DFT results

sodium copper oxide Na2Cu3O4 (space group C2/m, no. 12)
functional: r²SCAN
convex hull distance ΔE_hull: 39 meV/atom
crystal binding energy relative to isolated atoms: 3.83 eV/atom
mass density: 5.08 g/cc

Sb2TeSe2 (space group R3m, no. 160)
functional: r2SCAN+rVV10
energy separation ΔE to the next valence band: 0.63 eV